DFT results

r2SCAN+rVV10 run on AgBiI4 [P4122] finished: net magnetic moment = 0.00 μB per formula unit
DFT (r2SCAN) run on Cu4MnTe3Se [Cm] (remark: another spin order may be lower) finished: net magnetic moment = 3.55 μB per formula unit
DFT-PBEsol run on L10 FePt finished: net magnetic moment = 3.21 μB per formula unit
r2SCAN+rVV10 run on K3Ag2Cl5 [Imm2] finished: net magnetic moment = 0.00 μB per formula unit
AM05 run on Fe4 Mn1 Ni2 [R-3m] (remark: another spin order may be lower) finished: net magnetic moment = 14.14 μB per formula unit
r2SCAN+rVV10 run on Ba1 Se3 V1 [P2_1/m] finished: net magnetic moment = 1.0 μB per formula unit
rSCAN run on Hf1 O8 Ti1 V1 Zr1 [Cmm2] (remark: another spin order may be lower) finished: net magnetic moment = 1.00 μB per formula unit
DFT (r2SCAN) run on Al1 Sc3 [Pm-3m] (remark: the magnetic order is undecided) finished: net magnetic moment = 1.75 μB per formula unit
hybrid DFT (HSE06) run on Al2 Mo7 O18 V3 [P1] finished: net magnetic moment = 1.00 μB per formula unit
r2SCAN0 run on Ba1 Fe2 Se3 [Pnma] finished: net magnetic moment = 8.00 μB per formula unit
DFT (r2SCAN) run on O4 Sc1 U1 [C2/c] finished: net magnetic moment = 1.00 μB per formula unit
DFT (LDA) run on Fe1 La2 Mn1 Si2 [P-4m2] finished: net magnetic moment = 1.58 μB per formula unit
DFT (r2SCAN) run on Al15 Ba2 Mg2 [R-3m] finished: net magnetic moment = 0.00 μB per formula unit
DFT-PBE run on Co2 Fe2 Pd3 [I4mm] (remark: another spin order may be lower) finished: net magnetic moment = 10.24 μB per formula unit
hybrid DFT (HSE06) run on AuP [Imma] finished: net magnetic moment = 0.00 μB per formula unit
DFT-PBEsol run on PuCo2 [Fd-3m] (remark: doubtful) finished: net magnetic moment = 3.29 μB per formula unit
DFT (r2SCAN) run on Mg4 Po3 Se1 [I-42m] finished: net magnetic moment = 0.00 μB per formula unit
PBEsol+SOC run on Fe1 In5 Yb1 [P4/mmm] (remark: not the ground state; 4f moments left out) finished: net magnetic moment = 1.48 μB per formula unit
hybrid DFT (HSE06) run on Ni6 Pd3 Pt1 [Pm] (remark: doubtful: the cells may be in different spin or electronic states, so their differences needn't come from the stated change; another spin order may be lower) finished: net magnetic moment = 7.33 μB per formula unit
hybrid DFT (HSE06) run on Ba1 Fe1 O6 Os1 [P-31m] (remark: another spin order may be lower) finished: net magnetic moment = 2.82 μB per formula unit
DFT (r2SCAN) run on V2GeC MAX phase finished: net magnetic moment = 0.00 μB per formula unit
DFT (r2SCAN) run on O8 Sn1 Ti3 [Immm] finished: net magnetic moment = 0.00 μB per formula unit
r2SCAN+rVV10 run on Ba2 Ir1 O8 Rh1 Sr2 [Amm2] (remark: another spin order may be lower) finished: net magnetic moment = 2.07 μB per formula unit
r2SCAN+rVV10 run on AgCrSe2 [R3m] finished: net magnetic moment = 0.00 μB per formula unit
DFT-PBEsol run on Na2ReCl6 [Fm-3m] (remark: other calculations of this phase find no net moment) finished: net magnetic moment = 3.00 μB per formula unit
DFT-PBEsol run on Fe2Pt3Ni3 [P4mm] (remark: another spin order may be lower) finished: net magnetic moment = 9.15 μB per formula unit
DFT (LDA) run on Cl1 Fe1 S1 [C2/m] (remark: another spin order may be lower) finished: net magnetic moment = 1.07 μB per formula unit
HSEsol run on Mg11Cd4BeTe16 [I-42m] finished: net magnetic moment = 0.00 μB per formula unit
r2SCAN+rVV10 run on C1 Cr5 Ge3 [P6_3/mcm] finished: net magnetic moment = 8.89 μB per formula unit
r2SCAN+U run on BaVO3 [I4/mcm] finished: net magnetic moment = 0.00 μB per formula unit
DFT (r2SCAN) run on Cr1 H1 Li2 O2 [P-3m1] finished: net magnetic moment = 0.00 μB per formula unit
DFT-PBE run on Hg1 Pd1 Sm1 [P-62m] (remark: 4f moments left out) finished: net magnetic moment = 0.00 μB per formula unit